According to r2SCAN, the (311) surface of CuPt2S4 (space group Fd-3m) has a surface formation energy of 0.65 J/m^2.
At the LDA level, the (100) surface plane of Zn5Se4Te (space group I-4m2) (6.2 Å film) (remark: doubtful: it includes the strain energy of another functional's geometry) shows a surface formation energy of 0.59 J/m^2.